Calculated properties

Calculations on LaPt3P (space group #99) with r²SCAN yield an energy width ΔE of the hyperbolic window of 0.00 eV and an average imaginary part of the interband relative permittivity (800–2500 nm) of 42. Calculations on Sr2Au3Ga2 (space group #63) with r²SCAN yield an optical absorption per unit volume of a small spherical particle in water between 400 and 700 nm of 22 μm²/μm³ and an optical absorption per unit volume of a small spherical particle in water between 700 and 1350 nm of 6.6 μm²/μm³. With r²SCAN, we obtain for C14 MgIr2 a mean energy for a set of vacant lattice sites of 1.57 eV. With TM, we obtain for Hf2SiP3 (space group #115) (remark: doubtful: it includes the strain energy of another functional's geometry) an E_form of -0.97 eV per atom. With r2SCAN+SOC, we obtain for Pd3Se2(100) (space group #63) (5.4 Å thin film) (remark: doubtful) a DOS near EF (about ±0.2 eV) of 0.434 states/eV per atom. Calculations on La2O2(O2) (space group C2/m) with r²SCAN yield an elastic stiffness C11 of 152 GPa, an elastic stiffness C12 of 109 GPa, an elastic stiffness C13 of 84.8 GPa, an elastic stiffness C22 of 197 GPa, an elastic stiffness C23 of 116 GPa and an elastic stiffness C33 of 206 GPa. Calculations on the GaAsSb (Sb content 62.5%)–GaAsSb (Sb content 50%) heterointerface (substrate: InP(001)) with HSE06 + spin-orbit coupling yield an electron barrier from GaAs0.375Sb0.625 into GaAs0.5Sb0.5 of -0.045 eV, a hole barrier from GaAs0.375Sb0.625 into GaAs0.5Sb0.5 of 0.139 eV, a theoretical bandgap of GaAs0.375Sb0.625 of 0.648 eV and a theoretical bandgap of GaAs0.5Sb0.5 of 0.741 eV. With r²SCAN, we obtain for La5Nb2O12 (space group #12) (ε_[100] = +2.25%, uniaxial) a theoretical energy band gap of 0.00 eV. With r²SCAN, we obtain for Ba2ScIrO6 (space group #225) a root-mean-square displacement of Ba along one axis at 0 K of 0.035 Å, a root-mean-square displacement of Sc along one axis at 0 K of 0.040 Å, a root-mean-square displacement of Ir along one axis at 0 K of 0.024 Å and a root-mean-square displacement of O along one axis at 0 K of 0.057 Å. Calculations on TbAl (space group #57) with r²SCAN yield a density of states at the Fermi energy of 0.52 per eV per atom. With r2SCAN+rVV10, we obtain for CrSiTeO7 (space group #1) a density ρ of 4.47 g/cc, a decomposition energy (negative if stable) of 46 meV/atom, a cohesive energy of 5.06 eV per atom and an electronic DOS g(EF) of 0.05 per eV per atom. Calculations on FeVF5 (space group #136) with r2SCAN+U yield a net spin moment of 0.00 μ_B/atom. Calculations on Sr2Mo3As3 (space group #187) with r²SCAN yield a bare intraband plasma frequency ħω_p of 1.78 eV, a smallest eigenvalue of the unscreened plasma frequency tensor of 0.91 eV, a lowest plasmon frequency of 13.84 eV, an onset of interband transitions of 0.59 eV, a percentage of solar radiation absorbed by an opaque slab of 58 % and a T_lum (film thickness 10 nm) of 27 %. Calculations on ScGa2AlN4 (space group Cmmm) (+1% biaxial strain in the (010) plane) with PET-MAD-S 1.6 (machine-learned potential) yield a lowest zone-centre optic mode frequency (negative when imaginary) of 136.1 cm⁻¹. With r²SCAN, we obtain for NaCa2ReN4 (space group Pmn21) an E_above_hull of 0.0 meV/atom, a cohesive energy of 4.92 eV per atom, a density ρ of 4.39 g/cc and a formation energy per atom including spin-orbit coupling of -0.923 eV per atom. With r2SCAN+rVV10 and r2SCAN, we obtain for Ba2MgSbAs (space group #36) a mean longitudinal optical phonon energy of 20 meV.